Simulation summary

BCCo₄Sc₂Si₂ in Amm2, No. 38 by AM05 => volume of the unit cell (20 atoms) 222.8 Å³, volume per atom 11.14 Å³
Li5CdCu4 in Cmmm by LDA => volume of the unit cell (Z = 2) 260.7 Å³
Mn₂SnW in Fm3̄m, No. 225 by LDA => volume of the unit cell (Z = 4) 214.5 Å³, volume per atom 13.41 Å³
CuTa in Pnma, No. 62 by r2SCAN+SOC => volume of the unit cell 119.1 Å³, number of formula units Z 4
AuBeCuSe₄Si in I4̄, No. 82 by PBEsol+U => volume of the unit cell (Z = 2) 329.3 Å³
AgIn in I4₁/amd, No. 141 by r²SCAN => volume of the unit cell (8 atoms) 163.9 Å³
BaKO₆PoSc in R3̄m, No. 166 by r²SCAN => volume of the unit cell (hexagonal axes) 916.2 Å³, number of formula units Z 6
CoTi₂ in Fd3̄m, No. 227 by r²SCAN => volume of the unit cell 1402 Å³, number of formula units Z 32
O₄Sr₂W in Fmmm, No. 69 by PBEsol => volume of the unit cell (Z = 4) 390.8 Å³, volume per atom 13.96 Å³
GeO₆Ti₂ in C222, No. 21 by MACE-MPA-0 (machine-learned potential) => volume of the unit cell 345.2 Å³, number of atoms in the cell 18
Mg₂N₄SiZn₂ in Cmc2₁, No. 36 by r²SCAN => volume of the unit cell (Z = 12) 1230 Å³
Cd₄GeTe₅ in R3̄m, No. 166 by r²SCAN => volume of the unit cell (hexagonal axes, 30 atoms) 833.4 Å³
In4GaP4As in R3m by r²SCAN => volume of the unit cell (hexagonal axes) 755.0 Å³, number of formula units Z 3, volume per atom 25.17 Å³
As₂In₃N in Imm2, No. 44 by WC => volume of the unit cell 284.7 Å³, number of formula units Z 2, volume per atom 23.73 Å³
GeS in R3m by MACE-MPA-0 (machine-learned potential) => volume of the unit cell (hexagonal axes) 126.0 Å³, number of formula units Z 3
In₃N₂Sr₇ in Cmmm, No. 65 by r²SCAN => volume of the unit cell 719.0 Å³, number of atoms in the cell 24